Task: estimate the r2SCAN meta-GGA result for RbTeS2 (P1).
Answer: conventional cell volume 267.6 Å³, number of formula units Z 2 and volume per atom 33.44 Å³

Q: What does DFT (PBEsol) give for ThNa2P2 (P-3m1, no. 164)?
A: The conventional cell volume is 120.1 Å³, the number of formula units Z is 1 and the volume per atom is 24.02 Å³.

Q: What does DFT (PBEsol) give for TaZr3N (Pm-3m, no. 221)?
A: The conventional cell volume is 88.06 Å³ and the number of formula units Z is 1.

Task: estimate the DFT-LDA result for BiInSe3 (R3m).
Answer: conventional cell volume (hexagonal axes, Z = 3) 392.6 Å³

Q: What does GFN1-xTB (tight binding) give for c-elemental silicon?
A: The conventional cell volume is 175.9 Å³ and the number of atoms in the cell is 8.

Q: What does DFT-LDA give for TiMo5Ge2 (P-4m2)?
A: The conventional cell volume is 115.4 Å³ and the number of atoms in the cell is 8.

Task: estimate the PET-OMAD-S (machine-learned potential) result for Ca2Ag (I4/mmm).
Answer: conventional cell volume 178.2 Å³ and number of atoms in the cell 6

Q: What does MACE-MPA-0 (machine-learned potential) give for GaAl2B3N3P3 (P31m, no. 157)?
A: The conventional cell volume is 143.1 Å³, the number of formula units Z is 1 and the volume per atom is 11.93 Å³.